Al₂MgZn₂ in #139
functional: r2SCAN+SOC
volume of the conventional unit cell (Z = 2): 175.2 Å³

HSbSe2 in C2/m
functional: PET-OMat-S+D3(BJ) (machine-learned potential)
volume of the conventional unit cell (Z = 4): 361.8 Å³
volume per atom: 22.62 Å³

Li4NBr in R-3m
functional: r2SCAN+rVV10
volume of the conventional unit cell (hexagonal axes): 242.3 Å³
number of atoms in the cell: 18

Pb₃ZnZr₅ in #193
functional: PET-MAD-S 1.6 (machine-learned potential)
volume of the conventional unit cell: 397.6 Å³
number of formula units Z: 2

AlGaInN₃ in #8
functional: GGA-PBEsol
volume of the conventional unit cell: 296.3 Å³
number of atoms in the cell: 24

Pb2HgF6 in I4/mmm
functional: r2SCAN+rVV10
volume of the conventional unit cell (Z = 2): 268.9 Å³
volume per atom: 14.94 Å³

GdSAt in #59
functional: r2SCAN+rVV10
volume of the conventional unit cell: 218.3 Å³
number of atoms in the cell: 6
volume per atom: 36.38 Å³

RaVHO2 in P4/mmm
functional: r2SCAN+U+rVV10
volume of the conventional unit cell (5 atoms): 65.45 Å³

Mn3CoGa4 in P4/mmm
functional: MACE-MPA-0 (machine-learned potential)
volume of the conventional unit cell (Z = 1): 106.9 Å³

Ta2Ni3Ga in P63/mmc
functional: r2SCAN+rVV10
volume of the conventional unit cell: 157.1 Å³
number of atoms in the cell: 12

Mg2Sc2Pt3 in R-3m
functional: r²SCAN
volume of the conventional unit cell (hexagonal axes): 389.4 Å³
number of atoms in the cell: 21
volume per atom: 18.54 Å³

Sn₂Zn₂NaK₃ in #6
functional: r²SCAN
volume of the conventional unit cell: 266.4 Å³
number of formula units Z: 1

ZnGaScO₄ in #160
functional: GGA-PBEsol
volume of the conventional unit cell (hexagonal axes): 236.8 Å³
number of formula units Z: 3
volume per atom: 11.28 Å³

LaAl4Si3 in R-3m
functional: GGA-PBEsol
volume of the conventional unit cell (hexagonal axes, Z = 3): 481.0 Å³

GaAlTe₅ in #82
functional: SCAN+rVV10
volume of the conventional unit cell (Z = 2): 442.0 Å³
volume per atom: 31.57 Å³

211 MAX phase AlV₂C
functional: DFT-LDA
volume of the conventional unit cell: 91.61 Å³
number of atoms in the cell: 8

KCsIBr in #51
functional: GGA-PBE
volume of the conventional unit cell: 473.0 Å³
number of formula units Z: 2

Ga₄Pt₃La in #123
functional: r²SCAN
volume of the conventional unit cell (8 atoms): 151.4 Å³

TaHTe₂ in #160
functional: r2SCAN+rVV10
volume of the conventional unit cell (hexagonal axes, 12 atoms): 247.6 Å³

CoNiNa₂O₄ in #13
functional: r²SCAN
volume of the conventional unit cell: 152.0 Å³
number of atoms in the cell: 16

C40 CrSi2 in P6222
functional: DFT-LDA
volume of the conventional unit cell (9 atoms): 103.1 Å³
volume per atom: 11.45 Å³

KCsClI in #160
functional: GGA-PBE
volume of the conventional unit cell (hexagonal axes): 541.8 Å³
number of formula units Z: 3

Al₃Ga₄Sb₄As₃ in #44
functional: DFT-LDA
volume of the conventional unit cell: 715.5 Å³
number of atoms in the cell: 28

NaCl-type ScAs
functional: r²SCAN
volume of the conventional unit cell: 164.3 Å³
number of formula units Z: 4